MgPd₆Ag₃ (P2₁/m, monoclinic); r2SCAN; average atomic basin volume of magnesium from Bader analysis: 5.4 Å3; average atomic basin volume of palladium from Bader analysis: 17.5 Å3; average atomic basin volume of silver from Bader analysis: 15.6 Å3
Hf₂Fe₂Ge₂C (C2/m, monoclinic); r2SCAN; average atomic basin volume of hafnium from Bader analysis: 13.5 Å3; average atomic basin volume of iron from Bader analysis: 11.6 Å3; average atomic basin volume of germanium from Bader analysis: 19.2 Å3; average atomic basin volume of carbon from Bader analysis: 12.3 Å3
Bi₃BS₆ (Cmc2₁, orthorhombic); r2SCAN; average atomic basin volume of bismuth from Bader analysis: 22.3 Å3; average atomic basin volume of boron from Bader analysis: 4.1 Å3; average atomic basin volume of sulfur from Bader analysis: 27.0 Å3
KTl₂RhCl₆ (P2₁/c, monoclinic); r2SCAN+rVV10; average atomic basin volume of potassium from Bader analysis: 19.9 Å3; average atomic basin volume of thallium from Bader analysis: 31.2 Å3; average atomic basin volume of rhodium from Bader analysis: 13.2 Å3; average atomic basin volume of chlorine from Bader analysis: 29.3 Å3
La8Ir3Te4Se (R-3m); r2SCAN+rVV10; average atomic basin volume of lanthanum from Bader analysis: 23.1 Å3; average atomic basin volume of iridium from Bader analysis: 34.5 Å3; average atomic basin volume of tellurium from Bader analysis: 42.0 Å3; average atomic basin volume of selenium from Bader analysis: 32.7 Å3
K₂AgMnBr₅ (Cmc2₁, orthorhombic); r2SCAN+U+rVV10; average atomic basin volume of potassium from Bader analysis: 20.9 Å3; average atomic basin volume of silver from Bader analysis: 21.6 Å3; average atomic basin volume of manganese from Bader analysis: 13.5 Å3; average atomic basin volume of bromine from Bader analysis: 36.8 Å3
Ba₁₂InC₁₈H₄ (C2/m, monoclinic); r2SCAN+rVV10; average atomic basin volume of barium from Bader analysis: 27.6 Å3; average atomic basin volume of indium from Bader analysis: 66.4 Å3; average atomic basin volume of carbon from Bader analysis: 15.9 Å3; average atomic basin volume of hydrogen from Bader analysis: 14.8 Å3
Ag₂Au₃Ga (C2/c, monoclinic); r2SCAN; average atomic basin volume of silver from Bader analysis: 16.1 Å3; average atomic basin volume of gold from Bader analysis: 19.7 Å3; average atomic basin volume of gallium from Bader analysis: 12.7 Å3
MgMn6O12 (Cc); r2SCAN+U; average atomic basin volume of magnesium from Bader analysis: 4.7 Å3; average atomic basin volume of manganese from Bader analysis: 7.2 Å3; average atomic basin volume of oxygen from Bader analysis: 12.4 Å3
Ba4LaS5 (I4/m); r2SCAN+rVV10; average atomic basin volume of barium from Bader analysis: 27.5 Å3; average atomic basin volume of lanthanum from Bader analysis: 23.4 Å3; average atomic basin volume of sulfur from Bader analysis: 34.7 Å3
Pd₅PtSn₂ (Pbam, orthorhombic); r2SCAN; average atomic basin volume of palladium from Bader analysis: 16.0 Å3; average atomic basin volume of platinum from Bader analysis: 18.5 Å3; average atomic basin volume of tin from Bader analysis: 15.1 Å3
Ca₂AuGe (P4/mmm, tetragonal); r2SCAN; average atomic basin volume of calcium from Bader analysis: 13.9 Å3; average atomic basin volume of gold from Bader analysis: 32.7 Å3; average atomic basin volume of germanium from Bader analysis: 33.6 Å3
Nb2Ni3Si (P63/mmc); r2SCAN; average atomic basin volume of niobium from Bader analysis: 13.9 Å3; average atomic basin volume of nickel from Bader analysis: 12.2 Å3; average atomic basin volume of silicon from Bader analysis: 13.2 Å3
Mg4PtAg3 (P4/mmm); r2SCAN; average atomic basin volume of magnesium from Bader analysis: 5.9 Å3; average atomic basin volume of platinum from Bader analysis: 32.9 Å3; average atomic basin volume of silver from Bader analysis: 27.3 Å3
K₆TiF₁₂ (R-3, rhombohedral); r2SCAN; average atomic basin volume of potassium from Bader analysis: 19.6 Å3; average atomic basin volume of titanium from Bader analysis: 6.5 Å3; average atomic basin volume of fluorine from Bader analysis: 17.3 Å3
NaCu₂CoF₆ (P1, triclinic); r2SCAN+U; average atomic basin volume of sodium from Bader analysis: 8.0 Å3; average atomic basin volume of copper from Bader analysis: 10.8 Å3; average atomic basin volume of cobalt from Bader analysis: 9.5 Å3; average atomic basin volume of fluorine from Bader analysis: 13.7 Å3